First-principles data

At the DFT-LDA level, cubic boron monoarsenide shows a volume of the conventional unit cell of 107.0 Å³, a number of atoms in the cell of 8 and a volume per atom of 13.38 Å³.

According to r2SCAN meta-GGA, GdCo3 in R-3m has a volume of the conventional unit cell (hexagonal axes) of 535.3 Å³ and a number of formula units Z of 9.

According to r²SCAN+rVV10, NaTbZnSe3 in Cmcm has a volume of the conventional unit cell of 589.4 Å³ and a number of formula units Z of 4.

According to r²SCAN+SOC, CaIn2PbBr6 in R3 has a volume of the conventional unit cell (hexagonal axes, 30 atoms) of 1107 Å³ and a volume per atom of 36.91 Å³.